Calculated properties

1. InMnAg₂S₄ [I-4]: r²SCAN M_tot 4.0 μB per formula unit
2. MnTiF₆ (manganese hexafluorotitanate) [Fm-3m]: r2SCAN+U magnetic moment 0.00 μB/formula unit
3. Al₂Si₂O₇ [P-1]: r²SCAN total magnetic moment 0.00 μB/formula unit
4. Rh₃La₂BaSi₃ [Pmmn]: r2SCAN+rVV10 magnetic moment 0.00 μB/formula unit
5. Co₂CsS₂ [I4/mmm]: GGA-PBEsol (remark: other calculations of this phase find no net moment) magnetic moment 1.55 μB/formula unit
6. SmRbS₂ [R-3m]: r2SCAN+rVV10 (remark: 4f moments left out) magnetic moment 0.00 μB/formula unit
7. Tl₂TaHf₃B₆ [P3m1]: r²SCAN net magnetic moment 0.00 μB per formula unit
8. CoF4 [C2/c]: r2SCAN+U total spin moment 0.00 μB/formula unit
9. CdCeCsSe₃ [Cmcm]: r2SCANh (remark: in its own antiferromagnetic order) M_tot 0.00 μB per formula unit
10. Bi₃O₄I [C2/c]: r2SCAN+D4 net magnetic moment 0.00 μB/formula unit
11. Mn₄S₃Te [Cm]: HSE (remark: not the ground state) magnetic moment per formula unit 20.0 μB
12. KBa2NPo [Cmcm]: r²SCAN total spin moment 0.00 μB/formula unit
13. PbBeO₄H₄ [P2₁]: r2SCAN+rVV10 total spin moment 0.00 μB/formula unit
14. Be₃Pd₂Ru₂ [I4/mmm]: r²SCAN net magnetic moment 0.00 μB/formula unit
15. FeCoNi [I4mm]: mBEEF total magnetic moment 5.26 μB per formula unit
16. MoTiN₂ [P-6m2]: HSE (remark: the magnetic order is undecided) magnetic moment 0.33 μB/formula unit